DFT results

With DFT-r2SCAN, we obtain for N31Zr24 [R3, No. 146] a magnetic moment of 0.00 μB per formula unit.
Calculations on C15 ZrFe2 [Fd-3m] with DFT-PBE yield a magnetic moment of 2.95 μB per formula unit.
Calculations on LuO3Rh perovskite with DFT-r2SCAN yield a magnetic moment of 0.00 μB per formula unit.
With DFT-r2SCAN, we obtain for NTa4 [C2/m, No. 12] a magnetic moment of 0.00 μB per formula unit.
Calculations on Cu5Sc12Sn [Immm, No. 71] with DFT-r2SCAN (remark: the magnetic order is undecided) yield a magnetic moment of 0.60 μB per formula unit.
Calculations on colquiriite-type CaF6LiV with DFT-r2SCAN yield a magnetic moment of 2.00 μB per formula unit.
Calculations on Co(OH)2 [P-3m1] with DFT-r2SCAN (remark: the magnetic order is undecided) yield a magnetic moment of 0.00 μB per formula unit.
Calculations on Ag16Be7Si8Te32Zn [I-4, No. 82] with HSEsol yield a magnetic moment of 0.00 μB per formula unit.
Calculations on SeTe7V4 [P3m1, No. 156] with rVV10 (remark: another spin order may be lower) yield a magnetic moment of 4.84 μB per formula unit.
With DFT-r2SCAN, we obtain for HfRhCo4 [F-43m] a magnetic moment of 7.05 μB per formula unit.
Calculations on Ba2O9Ti5 [P4/mmm, No. 123] with DFT-r2SCAN (remark: the magnetic order is undecided) yield a magnetic moment of 0.37 μB per formula unit.
With DFT-r2SCAN, we obtain for Na3LiU3S8 [R-3m] a magnetic moment of 6.0 μB per formula unit.
With DFT-r2SCAN, we obtain for GaRb2Te4Tl [I-42m, No. 121] a magnetic moment of 0.00 μB per formula unit.
Calculations on B12Cl12Sn [Cm, No. 8] with DFT-r2SCAN yield a magnetic moment of 0.00 μB per formula unit.
With r2SCANh, we obtain for AgThNTe [P4/nmm] a magnetic moment of 0.00 μB per formula unit.
With DFT-r2SCAN, we obtain for As2Li3Y [P-3m1, No. 164] a magnetic moment of 0.00 μB per formula unit.